[r²SCAN] BiCu2LaO2S2 (space group P4mm, No. 99) (remark: doubtful): harmonic mean of the directional hole effective masses = 1.513 m₀
[LDA] Ru4As6BiP (space group Cm) (remark: doubtful: the gap is so narrow that the bands may be inverted): harmonic mean of the directional hole effective masses = 0.289 m₀
[r²SCAN] Pb5Se4Te (space group R3m, No. 160): harmonic mean of the directional hole effective masses = 0.597 m₀
[r²SCAN] Mg10SeSTe8 (space group C222): harmonic mean of the directional hole effective masses = 0.531 m₀, enthalpy of mixing ΔH_mix from the I-4m2 end members Mg5STe4 and Mg5SeTe4 = -0.109 meV atom⁻¹